Computed values

r²SCAN+rVV10 predicts that C7H8Cl3N (P21/c) has an electron occupation of the 3p subshell per chlorine atom of 5.3 and an occupied Cl 3p band center relative to the valence band maximum of -1.49 eV.